## ZnZrNb2O8 (C2/c)
HSE results
volume of the conventional unit cell (48 atoms): 553.9 Å³

## CuIrSnSe4 (Imma)
GGA-PBEsol results
volume of the unit cell (Z = 4): 600.7 Å³

## Ta3Al5 (Pmmm)
PET-OMAD-S (machine-learned potential) results
unit cell volume: 127.6 Å³
number of atoms in the cell: 8

## RuCo (Cmmm)
GGA-PBE results
cell volume (Z = 2): 51.80 Å³

## Fe2Zn (P-3m1)
r2SCAN+rVV10 results
volume of the unit cell: 35.76 Å³
number of formula units Z: 1

## C14H20CuF12N2O2 (P2/c)
HSE06+D3 results
volume of the conventional unit cell (Z = 2): 975.1 Å³
volume per atom: 9.560 Å³

## SrSnS3 (Pnma)
GGA-PBEsol results
unit cell volume (Z = 4): 442.9 Å³

## Mo3WAu8 (Imm2)
r²SCAN results
volume of the unit cell: 401.6 Å³
number of atoms in the cell: 24